Simulation summary

DFT (r2SCAN) run on CaNb3O6 (#71), (101) surface plane finished: surface energy = 0.67 J/m²
DFT (r2SCAN) run on bcc V, (110) surface plane, V termination above V finished: surface energy = 2.65 J/m² [experimental value: V (bcc, Im-3m): mean surface energy = 2.5 J/m²]
DFT (r2SCAN) run on Zn2FeV3O11 (#2), (011) surface plane finished: surface energy = 0.55 J/m²
DFT (r2SCAN) run on spinel MgCr2O4, (100) surface plane (remark: may be polar) finished: surface energy = 2.02 J/m²
DFT (r2SCAN) run on MgP2 (Pna21), (100) surface finished: surface energy = 0.55 J/m²
DFT (r2SCAN) run on YVO4 (#63), (010) surface plane, half a layer of Y termination above 2 O finished: surface energy = 0.87 J/m²
r2SCAN+rVV10 run on Bi3NbO7 (#2), (01-1) surface plane finished: surface energy = 0.65 J/m²
r2SCAN+rVV10 run on Cs2RbAsTe3 (#15), (310) surface plane finished: surface energy = 0.29 J/m²
DFT (r2SCAN) run on CsTa3O8 (R-3c), (10-11) surface (remark: may be polar) finished: surface energy = 0.82 J/m²
HISS run on RhPt2Zn (#166), (10-10) surface plane, slab thickness = 7.9 Å (remark: doubtful: it includes the strain energy of another functional's geometry) finished: surface energy = 1.82 J/m²
EAM (force field) run on TiAu4 (#87), (100) surface plane, slab thickness = 9.7 Å finished: surface energy = 1.18 J/m²
DFT (r2SCAN) run on NaCaIrH6 (#216), (110) surface plane, 2 H termination above NaCaIrH2 finished: surface energy = 0.60 J/m²
DFT (r2SCAN) run on Ba2Cu2CoO2S2 (#139), (101) surface plane, half a layer of O termination above Ba finished: surface energy = 0.85 J/m²
DFT (r2SCAN) run on Sc3Co2Ge3 (Cmcm), (010) surface finished: surface energy = 1.15 J/m²
DFT (r2SCAN) run on Nb5As4 (#87), (210) surface plane finished: surface energy = 1.18 J/m²
DFT (r2SCAN) run on CaNbBi2O8 (Cmmm), (100) surface, 10.4 Å film finished: surface energy = 0.69 J/m²
DFT (r2SCAN) run on W3B (#167), (11-20) surface plane finished: surface energy = 3.04 J/m²
DFT (PBEsol) run on Heusler TbCu2In, (211) surface plane finished: surface energy = 1.44 J/m²
DFT (r2SCAN) run on Mg4Pt7Ga6 (#229), (111) surface plane finished: surface energy = 1.27 J/m²
hybrid DFT (HSE06) run on UGe3 (#221), (111) surface plane, slab thickness = 4.8 Å (remark: doubtful: it includes the strain energy of another functional's geometry) finished: surface energy = 1.28 J/m²
DFT (r2SCAN) run on HfSn2O6 (#136), (110) surface plane finished: surface energy = 1.27 J/m²
DFT (r2SCAN) run on Na5Ta12N20 (#12), (101) surface plane finished: surface energy = 0.98 J/m²
DFT (r2SCAN) run on SrAg4Sb2 (#166), (10-14) surface plane, Ag termination above Ag and SrSb2 finished: surface energy = 0.56 J/m²
SevenNet-l3i5 (machine-learned potential) run on UAsS (P4/nmm), (100) surface, 9.5 Å film finished: surface energy = 1.09 J/m²